Simulation summary

r2SCAN run on EuInF6 (space group Fm-3m) finished: energy separation between the spin-up and spin-down valence band maxima = 1.67 eV, opposite-spin CBM relative to the overall CBM = 3.72 eV
r2SCAN run on Ca2Al3Si3O13 (space group P21/m) finished: energy separation between the spin-up and spin-down valence band maxima = 0.11 eV, opposite-spin CBM relative to the overall CBM = 5.22 eV
r2SCAN run on K₃Yb(SO₄)₃ (space group Cc) finished: energy separation between the spin-up and spin-down valence band maxima = 0.08 eV, opposite-spin CBM relative to the overall CBM = 5.29 eV
r2SCAN+rVV10 run on CuC₁₀N₂H₆I₄Cl₂ (space group P1̄) finished: energy separation between the spin-up and spin-down valence band maxima = 0.13 eV, opposite-spin CBM relative to the overall CBM = 1.64 eV
r2SCAN+U run on Mn(PO₄)(OH) (space group P1̄) finished: energy separation between the spin-up and spin-down valence band maxima = 0.06 eV, opposite-spin CBM relative to the overall CBM = 1.11 eV
r2SCAN+U run on LiMn₃(HSeO₃)₆(SeO₃)₂ (space group R3̄) finished: energy separation between the spin-up and spin-down valence band maxima = 0.71 eV, opposite-spin CBM relative to the overall CBM = 1.74 eV
r2SCAN run on Eu2Mo4O15 (space group P-1) finished: energy separation between the spin-up and spin-down valence band maxima = 0.09 eV, opposite-spin CBM relative to the overall CBM = 2.35 eV
r2SCAN+U run on Tl₂PbUBr₈ (space group P1̄) finished: energy separation between the spin-up and spin-down valence band maxima = 0.05 eV, opposite-spin CBM relative to the overall CBM = 0.96 eV
r2SCAN run on barium gadolinium niobate double perovskite (space group I4/m) finished: energy separation between the spin-up and spin-down valence band maxima = 0.15 eV, opposite-spin CBM relative to the overall CBM = 0.15 eV
r2SCAN+rVV10 run on C₃₀H₂₆CuN₄O₄ (space group P1̄) finished: energy separation between the spin-up and spin-down valence band maxima = 0.28 eV, opposite-spin CBM relative to the overall CBM = 1.45 eV
r2SCAN+U run on CaFe₂Ti₂(PO₄)₆ (space group R3) finished: energy separation between the spin-up and spin-down valence band maxima = 0.12 eV, opposite-spin CBM relative to the overall CBM = 1.75 eV
r2SCAN run on GdRuO₄ (space group P1̄) finished: energy separation between the spin-up and spin-down valence band maxima = 0.08 eV, opposite-spin CBM relative to the overall CBM = 0.02 eV